ZrRuPdGa (No. 119); DFT-r2SCAN; number of 4d electrons per zirconium atom in filled states: 2.9; centre of gravity of the occupied Zr 4d states with respect to the Fermi energy: -2.95 eV; number of 4d electrons per ruthenium atom in filled states: 7.5; centre of gravity of the occupied Ru 4d states with respect to the Fermi energy: -2.15 eV; number of 4d electrons per palladium atom in filled states: 9.1; centre of gravity of the occupied Pd 4d states with respect to the Fermi energy: -4.06 eV
alpha-quartz SiO₂ (No. 154), vacancy–sulfur defect pair (V_Si–S_O); DFT-r2SCAN; trap level Et − Ev (2+/0): 2.93 eV; trap level Et − Ev (0/2-): 4.50 eV